First-principles data

Calculations on RhPS (Pca21) with r2SCAN yield a shear modulus μ of 113 GPa and a Young modulus of 278 GPa.
With r2SCAN, we obtain for Zn3ScAlO6 (R3m) (remark: signs depend on the cell's orientation) a piezoelectric charge coefficient d15 of -3.0 pC/N, a piezoelectric charge coefficient d22 of 0.9 pC/N, a piezoelectric charge coefficient d31 of -0.8 pC/N and a piezoelectric charge coefficient d33 of 1.7 pC/N.
Calculations on Ag4SeF3 (I4/mmm) with r2SCAN yield a compression modulus of 80 GPa.
Calculations on the (001) surface of IrZnIn (Pmmm) with r2SCAN yield a surface formation energy of 1.17 J/m2.
Calculations on MgGaAlSe4 (I-4) with r2SCAN and r2SCAN+rVV10 yield an ε_s of 8.0.
Calculations on In3PS3 (Pmn2_1) (temperature: 300 K) with r2SCAN+rVV10 yield a κ_L,a of 6.0 W/mK, a lattice contribution to the b-axis thermal conductivity of 1.6 W/mK and a lattice thermal conductivity along [001] of 2.5 W/mK.
Calculations on VMoAu (C2/m) with r2SCAN (remark: metallic, and in good metals electrons carry most of the heat) yield a K/G of 3.12, a longitudinal wave speed c_L of 4.52 km s⁻¹, a transverse elastic wave velocity v_t of 2.14 km s⁻¹, an average acoustic velocity of 2.41 km s⁻¹, a Debye temperature θ_D of 286 K and a minimum phonon thermal conductivity of 0.78 W/mK.
With HSE06, we obtain for KIn3P2Te2 (P-4m2) a theoretical direct gap E_g,dir of 1.278 eV.
Calculations on a neutral Br interstitial in KNaTeBr6 (P312) (27-atom cell, from the pure elements) with HSE06 (remark: doubtful: it includes the strain energy of another functional's geometry) yield a ΔE_f of 0.87 eV.
Calculations on Ba2YCu2CoO7 (Pmmm) with r2SCAN+U shifted to the HSE06 gap yield a refractive index n along [100] at λ = 589 nm of 3.11, a refractive index at 589 nm for light polarized along b of 3.46 and a refractive index along the c axis at 589 nm of 2.92.
Calculations on BaV(AsO4)2 (C2/m) with r2SCAN+U yield an effective electron mass in the a direction of 5.2 m₀, an electron effective mass along b of 9.1 m₀ and an electron effective mass perpendicular to the ab plane of 48 m₀.
Calculations on Cu2ZrAs2 (P-3m1) with WC yield an atomic volume of 16.8 Å³/atom.
Calculations on Cd2Pd(BF4)2F6 (P-3) with HSE06 yield a theoretical lowest direct bandgap of 4.38 eV and a theoretical E_g (with SOC) of 4.34 eV.
With r2SCAN with spin–orbit coupling, we obtain for electrons in NaAsS2 (P2_1/c) a thermoelectric power at 300 K and a carrier density of 1e+18 cm⁻³ of -486 uV/K, a thermoelectric power at 300 K and a carrier density of 1e+19 cm⁻³ of -291 uV/K, a thermoelectric power at 300 K and a carrier density of 1e+20 cm⁻³ of -125 uV/K and a thermoelectric power at 300 K and a carrier density of 1e+21 cm⁻³ of -29 uV/K.
With r2SCAN+rVV10, we obtain for Cs2Hg2CrBr4 (I4/mmm) a heat of formation of -1.25 eV/atom.
Calculations on BaAg4Te3 (P4/mmm) with r2SCAN+rVV10 yield a mass density of 7.28 g/cc, an E_hull (compound itself excluded from the hull) of 47 meV/atom and a cohesive energy E_c of 3.36 eV/atom.